Computed values

formula & space group & theory & remark & result \\
\hline
LiAlSiI$_3$Br$_5$ & P2$_1$3 & DFT-r2SCAN & - & net moment 0.00 μB/formula unit \\
CaRuAl & Imma & DFT-r2SCAN & - & total spin moment 0.76 μB per formula unit \\
Ti$_2$Ni$_2$GeSi & P$\bar{4}$m2 & DFT-r2SCAN & - & net moment 0.00 μB/formula unit \\
CuMoO3 & C2/c & DFT-r2SCAN & - & magnetic moment per formula unit 0.00 μB \\
Ru$_6$Cu$_2$IrCo$_6$ & Cm & DFT-HSE06 & not the ground state & magnetic moment 21.46 μB/formula unit \\
La$_3$CuO & Pnma & DFT-r2SCAN & - & magnetic moment 0.00 μB per formula unit \\
YBiCl$_6$ & Fdd2 & r²SCAN+rVV10 & - & total spin moment 0.00 μB per formula unit \\
OsSi2 & Cmce & DFT-r2SCAN & - & net moment 0.00 μB/formula unit \\
Y$_8$CoGa$_3$ & P6$_3$mc & DFT-r2SCAN & - & net moment 0.00 μB/formula unit \\
Sc2CrSbO8 & Cmmm & r²SCAN+U & - & total spin moment per formula unit 1.00 μB \\
Lu$_3$Be$_2$Si$_3$ & Cmcm & DFT-r2SCAN & - & total spin moment 0.00 μB/formula unit \\
Ba3NiP2O & P4/mmm & DFT-PBE & another spin order may be lower & total spin moment per formula unit 0.76 μB \\
NaAsTe$_2$ & Cc & r²SCANh & - & magnetic moment 0.00 μB/formula unit \\
Sr$_2$Mo$_2$O$_5$N & Pmmm & r²SCAN+U & - & net magnetic moment 0.00 μB/formula unit \\
Sc$_5$NiIn$_4$ & P4/mmm & DFT-r2SCAN & - & magnetic moment 0.47 μB/formula unit \\
BaFeCu2As2 & Cmcm & DFT-PBE & - & net moment 0.00 μB/formula unit \\
VIn$_3$O$_6$ & R3 & r²SCAN+rVV10 & other calculations of this phase find no net moment & total magnetic moment per formula unit 2.00 μB \\
Sc2CF2 MXene & P-3m1 & DFT-PBE & - & total magnetic moment per formula unit 0.00 μB \\
HfVO$_3$ & Pna2$_1$ & r²SCAN+U & - & net moment 0.00 μB/formula unit \\
Zr2Co2Si & Cmmm & DFT-r2SCAN & - & total magnetic moment 0.00 μB per formula unit \\
Sr2CrNbO6 & Fm-3m & r²SCAN+U & - & net moment 0.00 μB/formula unit \\
MgCN$_2$ & R$\bar{3}$m & HSE06+D3 & - & total magnetic moment 0.00 μB per formula unit \\
Ca5Pt3Au2 & P4/mmm & DFT-r2SCAN & - & magnetic moment per formula unit 0.00 μB \\
Cr$_2$N & P$\bar{3}$1m & DFT-r2SCAN & - & total spin moment 0.00 μB/formula unit \\